Computed values

* orthorhombic Ca5In2Sb6 (Pbam): AMSET without the carriers' screening of phonons (r²SCAN's bands fitted to HSE06's, with spin-orbit coupling) AMSET electron drift mobility at T = 600 K 41 cm² V⁻¹ s⁻¹, maximum n-type power factor at 600 K (AMSET) 10.6 μW/(cm K²), Seebeck coefficient calculated with AMSET at 600 K and an electron concentration of 10¹⁹ cm⁻³ -340 μV K⁻¹, maximum figure of merit zT under electron doping at 600 K using an assumed lattice thermal conductivity 0.52, AMSET electron mobility along the second-best axis at 600 K 45 cm² V⁻¹ s⁻¹, polar optical phonon scattering rate of electrons in the pure crystal at 600 K 89.4 per ps